Simulation summary

## BiLi6Te2(10-10) surface (space group P-3m1)
r2SCAN+D4 results
electron work function: 3.81 eV